DFT-r2SCAN run on In3AuPt2Sc3 in No. 189 (remark: metallic, and in good metals electrons carry most of the heat) finished: bulk modulus divided by modulus of rigidity = 2.31, longitudinal sound velocity = 4.27 km/s, transverse sound velocity = 2.24 km/s, average speed of sound = 2.50 km/s, Debye temperature (ΘD) = 276 K, minimum lattice thermal conductivity = 0.67 W/(m K)
DFT-r2SCAN run on Pd5LaCaGe2 in No. 123 (remark: metallic, and in good metals electrons carry most of the heat) finished: bulk modulus divided by modulus of rigidity = 3.12, longitudinal sound velocity = 4.22 km/s, transverse sound velocity = 2.00 km/s, average speed of sound = 2.25 km/s, Debye temperature (ΘD) = 252 K, minimum lattice thermal conductivity = 0.65 W/(m K)
DFT-r2SCAN run on MgCaSr2 in No. 139 (remark: metallic, and in good metals electrons carry most of the heat) finished: bulk modulus divided by modulus of rigidity = 1.78, longitudinal sound velocity = 3.56 km/s, transverse sound velocity = 2.02 km/s, average speed of sound = 2.24 km/s, Debye temperature (ΘD) = 190 K, minimum lattice thermal conductivity = 0.34 W/(m K)
DFT-r2SCAN run on Mg2Sr2Ba3 in No. 166 (remark: metallic, and in good metals electrons carry most of the heat) finished: bulk modulus divided by modulus of rigidity = 1.73, longitudinal sound velocity = 2.69 km/s, transverse sound velocity = 1.54 km/s, average speed of sound = 1.71 km/s, Debye temperature (ΘD) = 140 K, minimum lattice thermal conductivity = 0.24 W/(m K)
DFT-r2SCAN run on AuPt6V in No. 123 (remark: metallic, and in good metals electrons carry most of the heat) finished: bulk modulus divided by modulus of rigidity = 3.20, longitudinal sound velocity = 4.23 km/s, transverse sound velocity = 1.99 km/s, average speed of sound = 2.24 km/s, Debye temperature (ΘD) = 269 K, minimum lattice thermal conductivity = 0.74 W/(m K)
DFT-r2SCAN run on Mn4Ti3P4 in No. 71 (remark: metallic, and in good metals electrons carry most of the heat) finished: bulk modulus divided by modulus of rigidity = 1.35, longitudinal sound velocity = 6.71 km/s, transverse sound velocity = 4.09 km/s, average speed of sound = 4.52 km/s, Debye temperature (ΘD) = 571 K, minimum lattice thermal conductivity = 1.5 W/(m K)
r2SCAN+rVV10 run on NbSeO5 in P1 finished: bulk modulus divided by modulus of rigidity = 1.43, longitudinal sound velocity = 4.44 km/s, transverse sound velocity = 2.67 km/s, average speed of sound = 2.95 km/s, Debye temperature (ΘD) = 368 K, minimum lattice thermal conductivity = 0.96 W/(m K)
r2SCAN+rVV10 run on InBa3O in No. 221 (remark: metallic, and in good metals electrons carry most of the heat) finished: bulk modulus divided by modulus of rigidity = 2.08, longitudinal sound velocity = 3.29 km/s, transverse sound velocity = 1.78 km/s, average speed of sound = 1.99 km/s, Debye temperature (ΘD) = 185 K, minimum lattice thermal conductivity = 0.37 W/(m K)